Simulation summary

[HSE06] monoclinic HfO2, Ti substitutional on Hf complexed with a Li interstitial: Eb (Ti_Hf^• + Li_i^• ⇌ (Ti_Hf-Li_i)^••, energy released on pairing) = 0.34 eV, Eb (Ti_Hf^× + Li_i^• ⇌ (Ti_Hf-Li_i)^•, energy released on pairing) = 0.40 eV, Eb (Ti_Hf′ + Li_i^• ⇌ (Ti_Hf-Li_i)^×, energy released on pairing) = 0.78 eV, Eb (Ti_Hf′′ + Li_i^• ⇌ (Ti_Hf-Li_i)′, energy released on pairing) = 1.20 eV
[PBE0] β-Ga2O3 (space group C2/m), Cl on O's site next to Li on Ga's site: Eb (Cl_O^• + Li_Ga^× ⇌ (Cl_O-Li_Ga)^•, energy released on pairing) = 1.24 eV, Eb (Cl_O^• + Li_Ga′ ⇌ (Cl_O-Li_Ga)^×, energy released on pairing) = 1.55 eV, Eb (Cl_O^• + Li_Ga′′ ⇌ (Cl_O-Li_Ga)′, energy released on pairing) = 1.85 eV
[PBE0] m-ZrO2, Cl substitutional on O complexed with a Zr monovacancy (remark: Cl_O–v_Zr can rearrange into a lower defect; the host may rearrange around v_Zr(-2); v_Zr can rearrange into a lower defect): Eb (Cl_O^• + V_Zr′′ ⇌ (Cl_O-V_Zr)′, energy released on pairing) = 3.18 eV
[HSE06] θ-Al2O3 (space group C2/m, No. 12), Ga substitutional on Al complexed with an O monovacancy: Eb (Ga_Al^× + V_O^× ⇌ (Ga_Al-V_O)^×, energy released on pairing) = 1.28 eV, Eb (Ga_Al^× + V_O′ ⇌ (Ga_Al-V_O)′, energy released on pairing) = 1.47 eV, Eb (Ga_Al^× + V_O′ + e⁻ ⇌ (Ga_Al-V_O)′′, energy released on pairing) = 1.64 eV